DFT results

## monoclinic VCu₂NaSe₄ in Cc
r²SCAN+rVV10 results
net magnetic moment: 0.00 μB/atom

## cubic CuPdH in P2₁3
DFT-r2SCAN results
net magnetic moment: 0.00 μB/atom

## Pd2Pb15 in I4/m
DFT-r2SCAN results
net magnetic moment: 0.00 μB/atom

## Li3Ni2O5 in C2/m
DFT-r2SCAN results
net magnetic moment: 0.00 μB/atom

## Ba2CeO4 in Pbam
DFT-r2SCAN results
net magnetic moment: 0.00 μB/atom

## tetragonal BeCoLaP₂ in I4̄m2
DFT-r2SCAN results
net magnetic moment: 0.00 μB/atom

## CoO2H in R-3m
r²SCAN+U results
net magnetic moment: 0.00 μB/atom

## hexagonal Ga₃Pd₂Y in P6/mmm
DFT-r2SCAN results
net magnetic moment: 0.00 μB/atom